Simulation summary

TlClO<sub>2</sub> (Cmcm) was studied in r²SCAN, where its volume of the conventional unit cell (16 atoms) equals 310.6 Å³. Within r²SCAN, LiAlTiSe4 (I-4) is found to have a volume of the conventional unit cell of 365.5 Å³, a number of atoms in the cell of 14 and a volume per atom of 26.10 Å³. γ-CuBr (F-43m) was studied in HSE, where its volume of the conventional unit cell equals 189.4 Å³ and its number of formula units Z equals 4. Within PET-OMat-S (machine-learned potential), Ga<sub>3</sub>In<sub>2</sub>As<sub>5</sub> (R3m) is found to have a volume of the conventional unit cell (hexagonal axes) of 784.7 Å³ and a number of atoms in the cell of 30. Within GGA-PBEsol, CuZn<sub>5</sub> (P4/mmm) is found to have a volume of the conventional unit cell of 81.11 Å³ and a number of atoms in the cell of 6. Within CHGNet 0.3.0 (machine-learned potential), Au (Fm-3m) is found to have a volume of the conventional unit cell (4 atoms) of 72.60 Å³ and a volume per atom of 18.15 Å³. Within MACE-MPA-0 (machine-learned potential), Sn<sub>2</sub>SiGeO<sub>8</sub> (Pmmn) is found to have a volume of the conventional unit cell (24 atoms) of 256.8 Å³ and a volume per atom of 10.70 Å³. Within r²SCAN+rVV10, AlZnCuRb<sub>2</sub>Te<sub>4</sub> (I222) is found to have a volume of the conventional unit cell of 1124 Å³ and a number of atoms in the cell of 36. MgSr<sub>2</sub>Se<sub>3</sub> (P-3m1) was studied in HSE, where its volume of the conventional unit cell (6 atoms) equals 162.3 Å³. MoNb<sub>2</sub>ZrS<sub>8</sub> (Pmm2) was studied in HSE06+D3(BJ), where its volume of the conventional unit cell equals 223.3 Å³ and its number of atoms in the cell equals 12. Within MACE-MPA-0 (machine-learned potential), NbTaLi<sub>2</sub>Se<sub>6</sub> (R3) is found to have a volume of the conventional unit cell (hexagonal axes) of 680.0 Å³ and a number of formula units Z of 3. Within PW91, SnGeSe2 (Cm) is found to have a volume of the conventional unit cell (8 atoms) of 205.7 Å³ and a volume per atom of 25.71 Å³. Sc<sub>2</sub>AuAgO<sub>4</sub> (R-3m) was studied in r²SCAN+rVV10, where its volume of the conventional unit cell (hexagonal axes) equals 327.4 Å³ and its number of formula units Z equals 3. GaInAg<sub>2</sub>SSe<sub>3</sub> (P1) was studied in DFT-LDA, where its volume of the conventional unit cell equals 194.1 Å³ and its number of formula units Z equals 1. Within r²SCAN, NaAg4I5 (I4/mmm) is found to have a volume of the conventional unit cell (20 atoms) of 590.5 Å³. WTa<sub>4</sub>N<sub>5</sub> (P-6m2) was studied in r²SCAN+SOC, where its volume of the conventional unit cell (Z = 1) equals 106.4 Å³ and its volume per atom equals 10.64 Å³. Sn<sub>2</sub>Au<sub>3</sub>Ag<sub>2</sub> (P-1) was studied in r²SCAN, where its volume of the conventional unit cell equals 140.5 Å³, its number of formula units Z equals 1 and its volume per atom equals 20.07 Å³. Within GGA-PBEsol, Ge (P63/mmc) is found to have a volume of the conventional unit cell (4 atoms) of 73.97 Å³. Within MACE-MPA-0 (machine-learned potential), Mg<sub>3</sub>SiO (Pm-3m) is found to have a volume of the conventional unit cell of 77.21 Å³, a number of formula units Z of 1 and a volume per atom of 15.44 Å³. AgRuY<sub>3</sub> (C2/m) was studied in r²SCAN, where its volume of the conventional unit cell equals 491.4 Å³ and its number of atoms in the cell equals 20. RuIr<sub>3</sub> (Imm2) was studied in SevenNet-0 (machine-learned potential), where its volume of the conventional unit cell equals 115.1 Å³ and its number of atoms in the cell equals 8. Within CHGNet 0.3.0+D3(BJ) (machine-learned potential), CdI2-type hafnium diselenide is found to have a volume of the conventional unit cell (Z = 1) of 71.64 Å³. NaCl (table salt) was studied in optB88-vdW, where its volume of the conventional unit cell (8 atoms) equals 177.9 Å³. SrAg<sub>2</sub>SiSe<sub>4</sub> (I-42m) was studied in HSE, where its volume of the conventional unit cell (Z = 2) equals 405.6 Å³.